Calculated properties

crystal, space group, theory, result
sperrylite (PtAs2), -, DFT (r2SCAN), unit-cell volume 217.0 Å³; number of formula units Z 4; volume per atom 18.08 Å³
LaRhTeO6, P-31c, hybrid DFT (HSE06), cell volume V (Z = 2) 244.6 Å³
MgLa2C2, I4/mmm, MACE-MPA-0 (machine-learned potential), unit cell volume 210.3 Å³; number of atoms in the cell 10; volume per atom 21.03 Å³
CsCu3O2, P21/m, r2SCAN+rVV10, volume of the unit cell (Z = 2) 252.6 Å³
VPt4, I4/m, DFT (r2SCAN), cell volume (Z = 2) 148.3 Å³
Mg2ZnO3, Immm, SevenNet-l3i5 (machine-learned potential), unit cell volume (12 atoms) 130.5 Å³
1T-Nb2CS2, -, DFT (LDA), unit-cell volume 75.21 Å³; number of formula units Z 1
RuNiGe2, P4/mmm, DFT-PBE, cell volume 54.15 Å³; number of formula units Z 1